Simulation summary

Crystal, Symmetry, System, Functional, Remark, Result
HgK6Se4, "P63mc, no. 186", -, r2SCAN+rVV10 and r2SCAN, -, maximum e33 over all directions 0.44 C m⁻²; max. longitudinal piezo coefficient d 37.4 pC/N; maximum shear piezoelectric coefficient d 39.6 pC/N; magnitude of dh 11.8 pC/N; effective g33 along the optimum direction 413 mV m/N; largest squared thickness coupling factor 10.9 %
Pb2PoS, "R-3m, no. 166", -, r2SCAN+rVV10, -, in-plane (ab) hole effective mass 0.15 mₑ; mh* along c 0.18 mₑ
Zr5Sn3N, P63/mcm, -, r²SCAN, -, interband ε2 averaged over 800–2500 nm 24
Zn3AgHf2, "Fmmm, no. 69", -, r²SCAN, -, product of resistivity and electron mean free path along the least favourable axis 20.3 ×10⁻¹⁶ Ω m²
"F-43m AlAs(110) on Pm-3m BaSnO3(100), fit 2", -, -, r2SCAN+rVV10, -, interfacial work of separation 1.56 J m-2; shortest film–substrate distance 1.79 Å; interface dipole 1.42 eV
BN, F-43m, Be on B's site next to O on N's site, r²SCAN, -, binding energy of the complex (> 0 is attractive) for Be_B (q = -1) + O_N (q = +1) ⇌ (Be_B-O_N) (q = 0) 1.50 eV
NpRbN2, "C2/m, no. 12", -, r2SCAN shifted to the HSE06 gap, -, long-wavelength limit of the optical refractive index n∞ 2.31; ε_inf 5.36; refractive index at 589 nm 2.58; long-wavelength refractive-index anisotropy 0.655; refractive-index anisotropy at 589 nm 1.002; absorption threshold for vertical transitions at α = 1 μm⁻¹ 2.13 eV
MgBeSnPbP4, I-4, -, GGA-PBEsol, -, incompressibility 65 GPa
SnAuAg6, "Pmm2, no. 25", -, r²SCAN, -, dNN(Ag–Ag) 2.89 Å; NN Ag–Au separation 2.90 Å; NN Ag–Sn separation 2.94 Å
ordered Mg0.25Cd0.75O, "P-43m, no. 215", oxygen vacancy (V_O), r2SCAN with HSE06 band edges, further charges may be stable, ε(2+/0) − Ev 1.27 eV; Ec − ε(2+/0) 0.56 eV
AlOs, -, "slab cut parallel to the (110) plane, t ≈ 11 Å, outermost Os atoms replaced with Fe", GGA-PBEsol, -, total magnetic moment per atom 0.5 μB/atom
CoPd2O6, P-31m, -, HSE, -, theoretical band gap of the monolayer 2.96 eV
CrIrI6, C2, -, r2SCAN+U+rVV10, -, in-plane mh* 3.1 mₑ; mdh* 1.8 mₑ; Nv at 300 K 6.2e+19 per cm³; spacing between the uppermost valence band and the next one of like spin 0.14 eV; energy separation between the spin-up and spin-down valence-band maxima 0.04 eV
CaCr2O6, C2/m, "Sc substituting for Ca, 1 in 4", r²SCAN, -, lattice parameter along the a axis 10.29 Å; unit-cell parameter b 3.692 Å; c 6.728 Å; average bond length at the dopant site (6 nearest neighbors) 2.131 Å; volumetric strain based on volume per atom -3.027 %
Ga0.75Fe0.25As, "F-43m, no. 216", random substitutional alloy, r²SCAN, -, volume per atom 23 A^3/atom
NiCs2GeBr6, "Fm-3m, no. 225", -, HSE, -, theoretical band-gap energy 2.2 eV
AgCs, "Pm-3m, no. 221", -, r²SCAN, -, shear modulus of elasticity 6 GPa; Young modulus 14 GPa
ordered Cd0.75Zn0.25O (0 1 0) surface, "Pmn21, no. 31", "Cd2O2-terminated, with CdZnO beneath, from the bulk band edges", HSE, -, E_vac − E_VBM 6.4 eV
titanium disilicide, "Pnma, no. 62", -, r²SCAN, -, electric field gradient Vzz at Ti -2.69 ×10²¹ V/m²; Ti-site field-gradient asymmetry parameter 0.62; abs(CQ) for Ti 16.1 MHz; highest-frequency Ti NQR line 3.31 MHz
Sn2InIr2RhY3, "Amm2, no. 38", -, r²SCAN, -, bare conduction-electron plasma energy Ep 3.42 eV; minimum Drude plasma frequency over polarization directions 2.82 eV; lowest plasmon frequency 14.44 eV; solar absorptance of an opaque sample 47 %; VLT (10 nm film) 27 %; hyperbolic spectral bandwidth Δ(ħω) 0.00 eV
Tl4Si5O12 (1 1 -1) surface, "C2/c, no. 15", "terminated by Tl (out of TlSi), with O, O, 2 O, Si (out of TlSi) and Tl beneath, from the bulk band edges", HSE, -, E_vac − E_VBM 6.2 eV
Ba2VN3, Cmce, -, r²SCAN, -, shear modulus of elasticity 33.5 GPa; Young modulus 88.3 GPa; negative ratio of transverse to axial strain 0.32; density ρ 5.51 g/cm3; modulus of hydrostatic compression 80.0 GPa; universal anisotropy 1.2
ordered Hf0.75Ti0.25Ir3, "P4/mmm, no. 123", -, r²SCAN, -, Re εr at 633 nm wavelength 9.0; absorptive part ε2 of the complex permittivity for 633 nm light 22
Hg2Li, "I4/mmm, no. 139", -, r²SCAN, -, density ρ 11.09 g/cm3; energy above the lowest-energy combination of other phases -18 meV/atom; E_coh 1.11 eV atom⁻¹; DOS(EF) 0.22 per eV per atom